Computed values

Mg2Cu3Bi (R-3m, #166) / r2SCAN+D3(BJ)-ATM / unit cell volume (hexagonal axes, Z = 3) 321.3 Å³
zinc-blende HgSe / DFT-PBEsol / unit cell volume 231.8 Å³ / number of formula units Z 4
Co2Al3Ga (Pn-3m, #224) / BEEF-vdW / unit cell volume (12 atoms) 182.1 Å³
LiTiVO4 (P41, #76) / r2SCAN+U / unit cell volume (28 atoms) 292.6 Å³
BaNiSi2 (Cmcm, #63) / DFT-r2SCAN / unit cell volume 321.0 Å³ / number of atoms in the cell 16
RbLaHgSe3 (Cmcm, #63) / r2SCAN+rVV10 / unit cell volume (Z = 4) 751.2 Å³
Ga4O4TeSe (Cmmm, #65) / SevenNet-l3i5 (machine-learned potential) / unit cell volume (20 atoms) 270.4 Å³
Ca5OS4 (I4/mmm, #139) / PBE+D3 / unit cell volume (20 atoms) 428.9 Å³